Formula	Space group	Case	Theory	Remark	Result
ZrTi2B6	P6/mmm	-	r2SCAN	-	ρ(300 K) for 8 nm × 8 nm wire from r2SCAN 29.0 μΩ cm
orthorhombic Sc3SiS2	Immm	-	r2SCAN	-	theoretical density 3.36 g/cm3; E_compound − E_competing phases 9 meV atom⁻¹; density of states at the Fermi level 0.29 per eV per atom
cubic ZrRhBi	F-43m	-	r2SCAN	-	single-axis rms displacement u_rms (Zr, 298 K) 0.068 Å; single-axis rms displacement u_rms (Rh, 298 K) 0.070 Å; single-axis rms displacement u_rms (Bi, 298 K) 0.069 Å
trigonal BaY6Si3B6O24F2	P3m1	-	r2SCAN	-	electron polaron coupling constant α 3.30; polaron binding energy for electrons 232 meV; conduction-band polaron mass 2.1 m_e; average energy of the polar longitudinal-optic modes 67 meV
tetragonal Hf2Nb2Rh	I4/mmm	-	r2SCAN	-	size of the Nb NMR quadrupolar coupling CQ 50.5 MHz; highest ν_NQR(Nb) 8.41 MHz; EFG Vzz (Rh) -6.08 ×10²¹ V/m²; ηQ(Rh) 0.00
CuRhF5	C2/c	-	r²SCAN+U+rVV10	-	local magnetic moment on Cu 0.79 μB
Ba2RhF8	C2/m	-	r2SCAN	-	energy above the convex hull 52 meV atom⁻¹; energy of cohesion 4.60 eV atom⁻¹; theoretical density 4.46 g/cm3
rhombohedral Zn2SeS	R3m	Se 3d, reference: 2H-NbSe2, in space group 194	r2SCAN	-	EB referred to the valence-band maximum (VBM) 53.43 eV; core-electron binding energy shift (ΔCEBE) 0.33 eV; core-level shift in the initial-state approximation -0.54 eV; core-level shift due to final-state effects 0.87 eV
gamma-Ca2GeO4	-	point defect Ge(i)	r²SCAN with HSE06 band edges	further charges may be stable	ZPL for capture of a valence-band hole (initial charge state +1) 3.35 eV; reorganization energy for hole capture by the q = +1 defect 1.35 eV; peak photon energy emitted if hole capture by the +1 charge state is radiative 2.00 eV; 300 K emission peak width (FWHM) for capture of a VBM hole by the +1 charge state 0.72 eV
Zr3InN	Pmmm	-	r2SCAN	-	CIE L* 77; CIE a* 1; CIELAB b* 2; colour coordinate C* (CIELAB) 2
LiSrSb	Pnma	-	r²SCAN+rVV10	-	compression modulus 37 GPa
rhombohedral ZrSiC2	R3m	-	r2SCAN	-	calculated minimum vertical band gap 1.305 eV
Y3Ga5	Cmcm	-	r2SCAN	-	resistivity–mean free path product along the worst axis 31.6 ×10⁻¹⁶ Ω m²
cubic Sr2CoTiO6	Fm-3m	-	r²SCAN+U	-	maximum integrated spin magnetization within an atomic sphere 0.96 μB
MgMnRhCu	I-4m2	-	r2SCAN	-	stiffness coefficient c11 182 GPa; stiffness coefficient c12 70.2 GPa; stiffness coefficient c13 115 GPa; stiffness coefficient c33 142 GPa; stiffness coefficient c44 93.0 GPa; stiffness coefficient c66 59.2 GPa
NaLiAu2Pb2Te4	P2	-3% uniaxial strain along [100], other dimensions held	DD-r²SCANH	-	calculated minimum vertical band gap 2.074 eV
tetragonal TiAu4	I4/m	-	HISS	-	electronic density of states near the Fermi level (within about 0.4 eV) 0.425 states/eV per atom
orthorhombic Y4AuS2	Cmcm	-	r2SCAN	-	compression modulus 82 GPa
HfSi2	P6222	-	r2SCAN	-	mean Bader atomic volume of hafnium 13.4 Å^3; mean Bader atomic volume of silicon 17.3 Å^3
TaNb6Mo2	C2/m	(100) surface, 4.9 Å film	HSEsol	doubtful: it includes the strain energy of another functional's geometry	surface energy 3.06 J m-2
SrYCuSe3	Pnma	-	r²SCAN with spin–orbit coupling	-	r2SCAN gap with SOC 1.30 eV
monoclinic Sr2Sb2O2S3	C2/m	-	HSE06 with spin–orbit coupling	-	intrinsic conductivity normalised by the relaxation time τ at 900 K 0.00042 ×10¹⁸ per Ω m s
Ti2TaAl5	Pmm2	-	r2SCAN	-	electron-phonon coupling constant λ 0.274; electronic mean free path at T = 300 K 9.253 nm
monoclinic GaBi	P2_1/m	-	r²SCAN+rVV10	-	d_interlayer (bulk) 9.74 Å; shortest distance between atoms in adjacent layers 3.65 Å
tetragonal NaAlSiS4	I-4	-	vdW-DF2	-	average volume per atom 24.6 Å3/atom
triclinic C14H16Cl2PtS2	P-1	-	r²SCAN+rVV10	-	per-atom electron population of the occupied Pt(5d) states 8.7; occupied Pt 5d band center relative to the valence band maximum -1.89 eV; per-atom electron population of the occupied C(2p) states 3.1; per-atom electron population of the occupied H(1s) states 0.7; occupied H 1s band center relative to the valence band maximum -5.90 eV; per-atom electron population of the occupied S(3p) states 3.9
triclinic Cr8O21	P-1	-	HSE06	-	calculated band gap 2.60 eV
orthorhombic Ca6In5Ga	Cmmm	-	r2SCAN	-	unscreened intraband plasma energy 5.98 eV; smallest principal Drude plasma energy ħω_p 5.80 eV; energy of the lowest plasmon mode 10.76 eV; localised surface plasmon Q factor (−ε1/ε2) for 633 nm light 1.0; solar absorptance of an opaque sample 32 %; daylight transmission at 10 nm thickness 40 %
cubic FeNi3(110)/cubic HfO2(110) interface	-	-	r²SCAN+rVV10	-	smallest cross-interface atomic separation 1.93 Å; interface dipole barrier 1.06 eV
CdTe(001)/Zn interface	-	-	r²SCAN with HSE06 band edges	this method failed a lab check: a barrier's change between two contacts on one III–V crystal; this method failed a lab check: a barrier's change between two nitrides or other such compounds on Si or Ge	n-SBH 0.54 eV; p-SBH 0.70 eV
tetragonal Fe4Pd3Ni	I4/mmm	(001) biaxial strain, ε = -0.8%	PBEsol+DMFT	-	largest paramagnetic-state d-shell local moment at long times 2.561 μB; largest unscreened (instantaneous) d-shell local moment 2.776 μB
(NH4)8(SeO3I)(IO4)7	P1	-	HSE06+D3	-	formation energy -0.36 eV atom⁻¹